DFT results

Within PBEsol, Mn2CoN in P-6m2, no. 187 is found to have a unit cell volume (4 atoms) of 35.81 Å³. Within r²SCAN, LiCu2Si in Fm-3m, no. 225 is found to have a unit cell volume (Z = 4) of 185.3 Å³.